First-principles data

r²SCAN run on Rh5Ir (space group C2/m) finished: average volume of rhodium atoms by Bader partitioning = 13.5 Å^3, average volume of iridium atoms by Bader partitioning = 15.2 Å^3
r²SCAN run on YCrC2 (space group #194) finished: average volume of yttrium atoms by Bader partitioning = 13.6 Å^3, average volume of chromium atoms by Bader partitioning = 10.4 Å^3, average volume of carbon atoms by Bader partitioning = 12.0 Å^3